MS-PBEl gives Mo2WAl in P4/mmm (on the lattice of Ti2WAl) a DOS near E_F (about ±0.2 eV) of 1.260 states/eV per atom and an average v_F of 2.536 10⁵ m/s.
RPA, on RPBE's structures predicts that the (111) surface plane of fcc elemental silver (sites: 1) has a S adsorption energy (RPA) of -0.39 eV.
HSE06 with spin–orbit coupling predicts that electrons in Cu2HgSnTe2Se2 in C2 has a thermopower at 900 K for a doping level of 1e+18 cm⁻³ of -184 μV/K, a thermopower at 900 K for a doping level of 1e+19 cm⁻³ of -218 μV/K and a thermopower at 900 K for a doping level of 1e+20 cm⁻³ of -127 μV/K.
r2SCAN gives BiScV2O8 in P-3m1 a B/G ratio of 3.44, a longitudinal speed of sound of 5.69 km/s, a shear wave velocity of 2.60 km/s, an average elastic wave velocity v_m of 2.93 km/s, a Debye temperature T_D of 357 K and a minimum phonon thermal conductivity of 1.0 W/m·K.
r2SCAN gives C15 LaOs2 in Fd-3m a Bader volume averaged over La sites of 18.5 Å3 and a Bader volume averaged over Os sites of 19.5 Å3.
r2SCAN gives SrCa2RhIn in #123 a number of interstitial electrons per formula unit of 0.27.
r²SCAN+U gives Tl3CuF6 in #139 an energy above the hull (EAH) of 79 meV per atom, a density ρ of 7.89 g cm⁻³ and a formation energy E_f calculated with spin–orbit coupling (SOC) of -1.834 eV atom⁻¹.
r²SCAN+rVV10 gives Fm-3m Cu(110) on Fd-3m C(110), fit 4 a minimum interfacial distance of 2.07 Å.
r2SCAN predicts that ordered Sc0.125Al0.875N in #6 has a max. k_t² of 2.8 %, a largest d_33 over all crystal orientations of 3.2 pC/N, a highest longitudinal piezoelectric stress constant of 0.95 C/m2, a highest e31,f of a substrate-clamped film of 0.68 C/m2, a piezoelectric voltage coefficient g_33 along the direction of its maximum of 37.6 mV m/N and a highest thin-film figure of merit for energy harvesting (e31,f²/ε) of 5.8 GPa.
PBEsol gives AuNi5Sn2 in #139 a K_0 of 181 GPa.
PBEsol+DMFT predicts that HgFeRh4Al2 in #123 has a max. long-lived d moment (PM state) of 3.002 μB and a largest instantaneous d-shell moment m_inst of 3.131 μB.
rMS-RPBEl predicts that Ta5VPdAu in #25 (1:1 superlattice) has a magnetic moment of 0.19 μ_B/atom.
r²SCAN+rVV10 gives Rb2ThI5Cl in I4mm an energy above the hull (EAH) of 42 meV per atom, a cohesive energy per atom of 3.54 eV atom⁻¹, a density ρ of 4.48 g cm⁻³ and a formation energy E_f calculated with spin–orbit coupling (SOC) of -1.690 eV atom⁻¹.
r2SCAN gives YScCmSbO7 in #74 a shortest Sb–O bond length of 1.97 Å, a shortest Sc–O bond length of 2.09 Å, a shortest Y–O bond length of 2.19 Å and a nearest-neighbour distance d(Cm–O) of 2.34 Å.
CAM-B3LYP predicts that EuCdGeS4 in Ama2 (on the r2SCAN structure) has a calculated electronic band gap of 5.17 eV. When it is measured, the band gap is 2.5 eV (orthorhombic).
r²SCAN with spin–orbit coupling gives C13H14O2S2 in P-1 an E_g (r2SCAN+SOC) of 2.54 eV.
r2SCAN predicts that Mg6RuGa2 in P-62m has an elastic tensor component C11 of 126 GPa, an elastic tensor component C12 of 32.1 GPa, an elastic tensor component C13 of 33.5 GPa, an elastic tensor component C33 of 100 GPa and an elastic tensor component C44 of 30.8 GPa.
PBEsol gives FeNi2Te4 in #12 a cell volume per atom of 19.2 Å³/atom.
r2SCAN gives the (21-30) surface plane of BeTe (beryllium telluride) in #186 a surface energy per unit area of 0.46 J/m².
HLE16 predicts that Ge2As2Te5 in P-3m1 (-0.8% biaxial strain in the (10-10) plane) has a calculated electronic band gap of 0.39 eV.
PBEsol gives Ca2MnPd9 in P4/mmm a DOS near E_F (about ±0.4 eV) of 0.824 states/eV per atom, a spin polarization near E_F of -0.26 % and a largest atomic spin magnetic moment of 3.866 μB.
r²SCAN+rVV10 predicts that FrCuNpTe3 in Cmcm has a centre of gravity of the occupied Te 5s states with respect to the top of the valence band of -10.41 eV, a per-atom electron population of the occupied Te(5p) states of 4.6 and a centre of gravity of the occupied Te 5p states with respect to the top of the valence band of -1.91 eV.
r²SCAN+U shifted to the HSE06 gap predicts that Mn4CrO8 in #12 has a calculated excess of the optical onset over the energy gap of 0.16 eV, a photon energy at which the direct absorption coefficient reaches 10 μm⁻¹ of 2.51 eV, a direct absorption coefficient at 589 nm of 0.00 per μm and an ideal solar cell efficiency for a 0.5 μm thick absorber with direct absorption only of 12.3 %.
r2SCAN predicts that Na2Ba2SrAl4F20 in #14 has a hole effective mass at 6 degrees from the direction perpendicular to the ab plane of 15 m_0 and a hole mass 6° off the a-axis of 22 m_0.